DFT results

Task: estimate the r2SCAN result for Pd5ZnIn4 in P4/mmm, #123.
Answer: mean atomic volume 16.7 Å3/atom

Q: What does r2SCAN give for GaPOS3 in P1 (remark: signs depend on the cell's orientation)?
A: The electrooptic constant r62 is 0.87 pm/V, the electrooptic constant r32 is -0.68 pm/V, the electrooptic constant r42 is 0.63 pm/V, the electrooptic constant r33 is -0.51 pm/V, the electrooptic constant r61 is 0.36 pm/V and the electrooptic constant r21 is 0.26 pm/V.

Task: estimate the r2SCAN result for Ba3Ga3N5 in P-1, #2.
Answer: C45 2.5 GPa, C46 -11.9 GPa and C56 -6.0 GPa

Q: What does r2SCAN give for a (201) slab of La2O2(O2) in C2/m, #12?
A: The surface formation energy is 0.83 J m⁻².